Simulation summary

compound	space group	theory	result
trigonal MgLaNi2Bi2	P-3m1	PET-OMat-S (machine-learned potential)	volume of the conventional unit cell (6 atoms) 130.9 Å³
Hf3Co4Ge4	Immm	DFT-r2SCAN	volume of the conventional unit cell (Z = 2) 317.4 Å³
cubic AgMoO3	Pm-3m	MACE-MPA-0 (machine-learned potential)	volume of the conventional unit cell (5 atoms) 63.69 Å³
orthorhombic Sc3IrSi3	Pnma	DFT-r2SCAN	volume of the conventional unit cell 476.8 Å³; number of formula units Z 4
wurtzite CuCl	P63mc	DFT-PBEsol	volume of the conventional unit cell (4 atoms) 74.89 Å³
rhombohedral YSc2Al2N5	R3m	DFT-r2SCAN	volume of the conventional unit cell (hexagonal axes, Z = 3) 322.7 Å³
cubic HfS2	Pa-3	DFT (LDA)	volume of the conventional unit cell 234.5 Å³; number of atoms in the cell 12; volume per atom 19.55 Å³
monoclinic BiIn2GaS6	C2/c	r2SCAN+rVV10	volume of the conventional unit cell 999.6 Å³; number of formula units Z 4; volume per atom 24.99 Å³
monoclinic In6Se5S	Cm	MACE-MPA-0+D3(BJ) (machine-learned potential)	volume of the conventional unit cell 711.4 Å³; number of atoms in the cell 24; volume per atom 29.64 Å³
tetragonal CaTl2Si2	P4mm	SevenNet-0 (machine-learned potential)	volume of the conventional unit cell 153.1 Å³; number of atoms in the cell 5; volume per atom 30.61 Å³
In4B2As3P3	P1	PET-OMAD-S (machine-learned potential)	volume of the conventional unit cell (12 atoms) 254.1 Å³
trigonal InGaBSb3	P3m1	DFT-PBEsol	volume of the conventional unit cell (Z = 1) 160.4 Å³; volume per atom 26.73 Å³